Formula & Space group & System & Method & Remark & Result \\
\hline
orthorhombic Al2 S5 Sn2 & Pna2$_1$, orthorhombic & - & r²SCAN & - & bulk over shear modulus 1.60; longitudinal sound speed 3.75 km/s; transverse sound speed 2.19 km/s; mean sound speed 2.43 km/s; Debye temperature 250 K; minimum lattice thermal conductivity 0.54 W/(m K) \\
Bi3(TeO6)(BO3) & P63 & N on O's site, site 6c at 0.12 0.58 0.72, in the growth that favours it most & r2SCAN with HSE06 band edges & - & formation energy with Fermi level in mid gap 3.12 eV \\
Au2TeS & Cm & - & r2SCAN+rVV10 & - & electrons per atom (filled shells, Au 5d) 9.5; band centre from the Fermi level (filled shells, Au 5d) -4.06 eV; electrons per atom (filled shells, Te 5s) 1.9; band centre from the Fermi level (filled shells, Te 5s) -11.66 eV; electrons per atom (filled shells, Te 5p) 4.2; band centre from the Fermi level (filled shells, Te 5p) -3.38 eV \\
rhombohedral Ca3 Ge1 N3 & R$\bar{3}$, rhombohedral & (10$\bar{1}$1) face, outermost layer Ca, subsurface N & r²SCAN & - & filled surface states above valence top 0.12 eV; tensile surface stress averaged over directions 0.6 N/m \\
cubic F6 Ge1 In2 & Fm$\bar{3}$m, cubic & - & r²SCAN & - & electron density of states mass 1.3 m_e; effective density of conduction states at 300 K 3.9e+19 per cm³; distance to the next conduction band 0.98 eV; hole mass 3.0 m_e; hole density of states mass 7.0 m_e; effective density of valence states at 300 K 4.6e+20 per cm³ \\
Pt2SeS3 & C2/m & - & r2SCAN+rVV10 & - & calculated least direct gap 1.25 eV; calculated band gap with spin-orbit coupling 0.95 eV \\
Zn5Te4S & Imm2 & (100) surface & r2SCAN+rVV10 & - & surface energy 0.4 J/m² \\
C29H29NO8S2 & P1 & - & r2SCAN+rVV10 & - & elastic constant (C44) 4.9 GPa; elastic constant (C55) 3.9 GPa; elastic constant (C66) 1.7 GPa; elastic constant (C14) 0.3 GPa; elastic constant (C15) 0.3 GPa; elastic constant (C16) 0.9 GPa \\
ZrV6P4 & P-6m2 & - & r²SCAN & - & shear modulus 90.2 GPa; Young's modulus 232 GPa; Poisson ratio 0.29; density 5.77 g/cm³; hydrostatic bulk modulus 180 GPa; universal anisotropy index 0.38 \\
hexagonal K2 O9 Si3 Zr1 & P6$_3$/m, hexagonal & antisite Zr on the Si sublattice ($\mathrm{Zr_{Si}}$) & HSE06 & - & transition level above valence band (0/-1) 5.95 eV; transition level below conduction band (0/-1) 0.73 eV; transition level above valence band (-1/-2) 6.29 eV; transition level below conduction band (-1/-2) 0.39 eV; transition level above valence band (-2/-3) 6.49 eV; transition level below conduction band (-2/-3) 0.18 eV \\
rhombohedral Ba2 Ni1 O6 Te1 & R$\bar{3}$m, rhombohedral & - & HSE06 & - & calculated least direct gap 4.31 eV; calculated band gap with spin-orbit coupling 4.30 eV \\
SnSi5 & I-4m2 & +1.5% uniaxial strain along [001] & HSE06 & - & calculated smallest direct gap 0.963 eV \\
tetragonal Ga1 Ge1 Li1 O4 & P4$_1$22, tetragonal & - & r²SCAN & - & bulk modulus 171 GPa \\
Mg2SnS4 & Pnma & Mg on Sn's site, in the growth that favours it most & r2SCAN with HSE06 band edges & further charges may be stable & formation energy with Fermi level in mid gap 1.68 eV \\
trigonal Ag2 Ba1 Mg1 O8 V2 & P$\bar{3}$, trigonal & +1.5% uniaxial strain along [1-100] & PET-OMAD-S (machine-learned potential) & - & lowest optical phonon at the zone centre (negative if imaginary) 27.56 cm⁻¹ \\
monoclinic Al1 Ge1 S3 Tl1 & P2$_1$/m, monoclinic & missing Tl atom ($\mathrm{v_{Tl}}$) & HSE06 & - & transition level above valence band (0/-1) 0.01 eV; transition level below conduction band (0/-1) 1.10 eV \\